1. Ni2GaSi in P6_3/mmc: PBEsol+DMFT Sommerfeld constant 3.344 mJ/(mol K²)
2. La2Pt6P3 in I41/amd: r²SCAN ΔE_hull 17 meV per atom, cohesion energy 5.85 eV atom⁻¹, D(EF) 0.47 per eV per atom, bare electronic specific heat coefficient γ 12.3 mJ/(mol K²), mass density 12.77 g/cm³, SOC-corrected formation energy -1.078 eV atom⁻¹
3. BaPd5Sb2 in Immm: r²SCAN ΔE_hull 68 meV per atom, cohesion energy 4.04 eV atom⁻¹, D(EF) 0.47 per eV per atom, bare electronic specific heat coefficient γ 8.96 mJ/(mol K²), mass density 9.06 g/cm³, SOC-corrected formation energy -0.576 eV atom⁻¹
4. Ca3InSb2N in Immm: r2SCAN+rVV10 ΔE_hull 36 meV per atom, cohesion energy 3.80 eV atom⁻¹, D(EF) 0.07 per eV per atom, bare electronic specific heat coefficient γ 1.19 mJ/(mol K²), mass density 4.77 g/cm³, SOC-corrected formation energy -0.987 eV atom⁻¹
5. V5WRu4 in P4/mmm: r²SCAN ΔE_hull 26 meV per atom, cohesion energy 5.94 eV atom⁻¹, D(EF) 0.87 per eV per atom, bare electronic specific heat coefficient γ 20.6 mJ/(mol K²), mass density 10.28 g/cm³, SOC-corrected formation energy -0.282 eV atom⁻¹
6. Zr5Sn3Si in P63/mcm: r²SCAN constant-volume heat capacity (Cv, 50 K) 64.8 J/(mol K), constant-volume heat capacity (Cv, 100 K) 144.0 J/(mol K), constant-volume heat capacity (Cv, 200 K) 197.1 J/(mol K), constant-volume heat capacity (Cv, 298 K) 210.6 J/(mol K), constant-volume heat capacity (Cv, 600 K) 221.4 J/(mol K), constant-volume heat capacity (Cv, 1000 K) 223.2 J/(mol K)
7. TiPS in P4/nmm: PBEsol+DMFT Sommerfeld constant 4.422 mJ/(mol K²)
8. NaCa3(CO3)4 in R32: r²SCAN ΔE_hull 54 meV per atom, cohesion energy 5.76 eV atom⁻¹, D(EF) 0.51 per eV per atom, bare electronic specific heat coefficient γ 24.0 mJ/(mol K²), mass density 2.46 g/cm³
9. Ta2CTeSe in P3m1: r2SCAN+rVV10 ΔE_hull 0.0 meV per atom, cohesion energy 6.66 eV atom⁻¹, D(EF) 0.19 per eV per atom, bare electronic specific heat coefficient γ 2.25 mJ/(mol K²), mass density 10.48 g/cm³, SOC-corrected formation energy -0.740 eV atom⁻¹
10. Al2Ru in Pmmm: PBEsol+DMFT Sommerfeld constant 1.581 mJ/(mol K²)
11. PrEr3S6 in P21/m: r²SCAN constant-volume heat capacity (Cv, 50 K) 65 J/(mol K), constant-volume heat capacity (Cv, 100 K) 144 J/(mol K), constant-volume heat capacity (Cv, 200 K) 211 J/(mol K), constant-volume heat capacity (Cv, 298 K) 231 J/(mol K), constant-volume heat capacity (Cv, 600 K) 245 J/(mol K), constant-volume heat capacity (Cv, 1000 K) 248 J/(mol K)
12. AlSb2O6 in P321: r²SCAN ΔE_hull 110 meV per atom, cohesion energy 4.79 eV atom⁻¹, D(EF) 0.17 per eV per atom, bare electronic specific heat coefficient γ 3.60 mJ/(mol K²), mass density 6.09 g/cm³, SOC-corrected formation energy -1.922 eV atom⁻¹